Simulation summary

| Compound | Symmetry | Method | Result |
|---|---|---|---|
| LaY2Ag | P4/mmm | DFT (r2SCAN) | conventional cell volume (4 atoms) 118.4 Å³ |
| Pt$_{7}$Ti | #139 | EAM (force field) | unit cell volume 244.2 Å³; number of formula units Z 2 |
| NiCo$_{5}$Ge$_{4}$ | #6 | DFT-PBEsol | unit-cell volume 124.7 Å³; number of formula units Z 1 |
| ordered Zr$_{0.25}$Ti$_{0.75}$N | #221 | PET-OMAD-S (machine-learned potential) | volume of the unit cell (8 atoms) 80.16 Å³ |